crystal & symmetry & case & method & remark & result & expt. \\
\hline
Pbcn FeAl3Si2(001) on Fm-3m SrS(100) & - & - & r2SCAN+rVV10 & - & shortest distance across 2.28 Å; interface dipole 2.49 eV & - \\
monoclinic KEuGeS4 & P2_1 & - & r2SCAN+rVV10 & - & interband ε2 (3 eV) 0.09; interband ε2 (5 eV) 4.0 & - \\
BaSrCaBr6 & P-31c & - & r2SCAN+rVV10 & - & electron mass (in the ab plane) 0.37 m_e; electron mass (along c) 0.43 m_e & - \\
HfSe3 & P21/m & - & r2SCAN+rVV10 & - & calculated band gap 0.52 eV & optical gap 1.02 eV (ZrSe3 type, diffuse reflectance spectroscopy) \\
monoclinic AgHg2InSe4 & Cm & - & r2SCAN+SOC & The undoped crystal's own electrons and holes change the coefficient by 10 μV/K or more up to 10¹⁹ per cm³ at 300 K, up to 10²⁰ at 600 K and up to 10²⁰ at 900 K, and the second set's often at heavier doping and lower temperature too. Those values, of which some even have their sign reversed, hang on the gap, and on giving electrons and holes the same relaxation time. r2SCAN usually makes a gap too narrow. HSE06 gives these bands a gap of 0.23 eV & undoped conductivity over relaxation time (best conducting, 300 K) 1.9 ×10¹⁸ per Ω m s; undoped conductivity over relaxation time (best conducting, 600 K) 4.1 ×10¹⁸ per Ω m s; undoped conductivity over relaxation time (best conducting, 900 K) 6.4 ×10¹⁸ per Ω m s; undoped conductivity over relaxation time (second, 300 K) 0.73 ×10¹⁸ per Ω m s; undoped conductivity over relaxation time (second, 600 K) 2.1 ×10¹⁸ per Ω m s; undoped conductivity over relaxation time (second, 900 K) 3.8 ×10¹⁸ per Ω m s & - \\
tetragonal Y2MgCu2 & P4/mbm & - & r2SCAN meta-GGA & - & unscreened plasma energy of free electrons 3.97 eV; lowest plasmon 12.62 eV; plasmonic quality −ε1/ε2 at 633 nm 0.38; sunlight absorbed by an opaque piece 35 %; daylight through a 10 nm film 36 %; width of hyperbolic range 0.00 eV & - \\
orthorhombic Rb2AgSb & Cmcm & - & r2SCAN+rVV10 & - & highest phonon frequency 198 cm-1; highest longitudinal phonon frequency at gamma 198 cm-1; mean phonon frequency 77 cm-1; Debye temperature of the mean phonon frequency 147 K; widest phonon gap 32 cm-1; zero point energy 14.3 meV/atom & - \\
cubic CaScCo4 & F-43m & - & r2SCAN meta-GGA & - & magnetisation 0.66 T; spin polarisation at Fermi level -78 % & - \\
cubic Co4N & Pm-3m & (001) plane strained biaxially by +0.8% & DFT (PBEsol) & without LO-TO splitting & top optical phonon 680 cm-1 & - \\
VSn2S6 & R-3 & - & r2SCAN+D3(BJ) & - & lowest optical phonon at the zone centre (negative if imaginary) -145.0 cm⁻¹ & - \\
O1-NiO2 & - & conduction-band electrons & HSE06+SOC & - & Seebeck coefficient at 300 K (doping 1e+18 per cm³) -634 μV/K; Seebeck coefficient at 300 K (doping 1e+19 per cm³) -436 μV/K; Seebeck coefficient at 300 K (doping 1e+20 per cm³) -243 μV/K; Seebeck coefficient at 300 K (doping 1e+21 per cm³) -87 μV/K & - \\
SbAs2P & Pm & at 300 K & r2SCAN+rVV10 & - & median speed (heat carriers along the worst direction) 1.0 km/s; median lifetime (heat carriers along the worst direction) 17 ps & - \\